Computed values

With DFT (PBE), we obtain for Zn2SrN2 in No. 164 an isotropic shear modulus μ (Hill approximation) of 74.53 GPa, a polycrystalline Young's modulus (Hill) of 182.2 GPa, a second-order elastic constant C11 of 203.7 GPa, a second-order elastic constant C12 of 48.28 GPa and a second-order elastic constant C13 of 68.44 GPa.
With PET-OMAD-S (machine-learned potential), we obtain for AlB2-type TaB2 in No. 191 (remark: without LO-TO splitting) a top zone-centre optical mode of 777 1/cm.
With r2SCAN meta-GGA, we obtain for Cu2Sr2K in No. 187 an electron-phonon resistivity at 300 K of 8.6 μΩ·cm.
Calculations on rock-salt CoO in No. 225 (transition: Néel) with PBE+U linear response yield a θ_CW (linear response) of -201 K, an energy width of the spin-wave dispersion from a linear-response (LR) calculation of 59 meV and a spin-wave velocity (linear response) of 18.0 km s⁻¹. In the lab, CoO (Fm-3m) shows a Curie-Weiss temperature of -330 K (MgO type).